Simulation summary

Q: What does r²SCAN give for Ga2 Ir1 Ni9 [P4/mmm]?
A: The bulk resistivity times mean free path along the axis where the product is largest is 12.8 ×10⁻¹⁶ Ω m² and the transport spin polarization Pt is 55 %.